Compound; Space group; Case; Theory; Remark; Result
CdI2-type MgI2; P-3m1; holes; HSE06 + SOC; -; "max. power factor/τ (T = 300 K) 9.2 ×10¹⁰ W/(m K² s); max. power factor/τ (T = 600 K) 24 ×10¹⁰ W/(m K² s); max. power factor/τ (T = 900 K) 39 ×10¹⁰ W/(m K² s)"
Sr2Al2O5; Ima2; holes; r²SCAN + SOC; -; "max. power factor/τ (T = 300 K) 7.9 ×10¹⁰ W/(m K² s); max. power factor/τ (T = 600 K) 15 ×10¹⁰ W/(m K² s); max. power factor/τ (T = 900 K) 24 ×10¹⁰ W/(m K² s)"
ordered Ga0.5Al0.5As0.5P0.5; R3m, rhombohedral; conduction-band electrons; HSE06 + SOC; -; "max. power factor/τ (T = 300 K) 14 ×10¹⁰ W/(m K² s); max. power factor/τ (T = 600 K) 50 ×10¹⁰ W/(m K² s); max. power factor/τ (T = 900 K) 100 ×10¹⁰ W/(m K² s)"
Ba3Sb2O; Pbam, orthorhombic; holes; HSE06 + SOC; -; "max. power factor/τ (T = 300 K) 7.9 ×10¹⁰ W/(m K² s); max. power factor/τ (T = 600 K) 16 ×10¹⁰ W/(m K² s); max. power factor/τ (T = 900 K) 23 ×10¹⁰ W/(m K² s)"
BiCa3P; Pnma, orthorhombic; holes; HSE06 + SOC; -; peak τ-scaled power factor σS²/τ at room temperature under the constraint abs(S) ≥ 100 μV K⁻¹ 3.2 ×10¹⁰ W/(m K² s)
MgNiF6; R-3; electrons; r²SCAN+U + SOC; The electrons are so heavy that they may hop rather than move in bands, which the calculation assumes; "max. power factor/τ (T = 300 K) 14 ×10¹⁰ W/(m K² s); max. power factor/τ (T = 600 K) 12 ×10¹⁰ W/(m K² s); max. power factor/τ (T = 900 K) 8.7 ×10¹⁰ W/(m K² s)"
NdPdAs; P63/mmc; electrons; HSE06; -; "max. power factor/τ (T = 300 K) 4.9 ×10¹⁰ W/(m K² s); max. power factor/τ (T = 600 K) 15 ×10¹⁰ W/(m K² s); max. power factor/τ (T = 900 K) 21 ×10¹⁰ W/(m K² s)"
Ga3Sr3Ge2SbO14; P321, trigonal; conduction-band electrons; r²SCAN + SOC; -; "max. power factor/τ (T = 300 K) 2.6 ×10¹⁰ W/(m K² s); max. power factor/τ (T = 600 K) 7.1 ×10¹⁰ W/(m K² s); max. power factor/τ (T = 900 K) 13 ×10¹⁰ W/(m K² s)"
Sr2Hf7O16; R-3; electrons; r²SCAN + SOC; -; "max. power factor/τ (T = 300 K) 10 ×10¹⁰ W/(m K² s); max. power factor/τ (T = 600 K) 14 ×10¹⁰ W/(m K² s); max. power factor/τ (T = 900 K) 16 ×10¹⁰ W/(m K² s)"
HgZnTe2; I-42d; holes; r²SCAN + SOC; The undoped crystal's own electrons and holes change the coefficient by 10 μV/K or more up to 10¹⁸ per cm³ at 600 K and up to 10¹⁹ at 900 K, and the second set's often at heavier doping and lower temperature too. Those values, of which some even have their sign reversed, hang on the gap, and on giving electrons and holes the same relaxation time. r2SCAN usually makes a gap too narrow. HSE06 gives these bands a gap of 0.79 eV; "max. power factor/τ (T = 300 K) 5.0 ×10¹⁰ W/(m K² s); max. power factor/τ (T = 600 K) 14 ×10¹⁰ W/(m K² s); max. power factor/τ (T = 900 K) 27 ×10¹⁰ W/(m K² s)"
TaAgS3; Cmcm, orthorhombic; holes; r²SCAN + SOC; The undoped crystal's own electrons and holes change the coefficient by 10 μV/K or more up to 10¹⁹ per cm³ at 300 K, up to 10²⁰ at 600 K and up to 10²⁰ at 900 K, and the second set's often at heavier doping and lower temperature too. Those values hang on the gap, and on giving electrons and holes the same relaxation time. r2SCAN usually makes a gap too narrow. HSE06 gives these bands a gap of 0.41 eV; peak τ-scaled power factor σS²/τ at 900 K under the constraint abs(S) ≥ 100 μV K⁻¹ 19 ×10¹⁰ W/(m K² s)
SnMgAg2S4; P-42m, tetragonal; holes; HSE06 + SOC; -; peak τ-scaled power factor σS²/τ at room temperature under the constraint abs(S) ≥ 100 μV K⁻¹ 12 ×10¹⁰ W/(m K² s)
sodium magnesium fluoride (NaMgF3); Cmcm, orthorhombic; conduction-band electrons; HSE06 + SOC; -; "max. power factor/τ (T = 300 K) 3.1 ×10¹⁰ W/(m K² s); max. power factor/τ (T = 600 K) 8.6 ×10¹⁰ W/(m K² s); max. power factor/τ (T = 900 K) 16 ×10¹⁰ W/(m K² s)"
SnAg3Y3S8; R-3m, rhombohedral; conduction-band electrons; HSE06 + SOC; -; "max. power factor/τ (T = 300 K) 4.8 ×10¹⁰ W/(m K² s); max. power factor/τ (T = 600 K) 14 ×10¹⁰ W/(m K² s); max. power factor/τ (T = 900 K) 23 ×10¹⁰ W/(m K² s)"
takedaite (calcium orthoborate); -; conduction-band electrons; HSE06 + SOC; -; "max. power factor/τ (T = 300 K) 3.1 ×10¹⁰ W/(m K² s); max. power factor/τ (T = 600 K) 8.6 ×10¹⁰ W/(m K² s); max. power factor/τ (T = 900 K) 16 ×10¹⁰ W/(m K² s)"
ordered Ba0.5Ca0.5CO3; P2_1/m, monoclinic; conduction-band electrons; r²SCAN + SOC; -; "max. power factor/τ (T = 300 K) 9.6 ×10¹⁰ W/(m K² s); max. power factor/τ (T = 600 K) 20 ×10¹⁰ W/(m K² s); max. power factor/τ (T = 900 K) 26 ×10¹⁰ W/(m K² s)"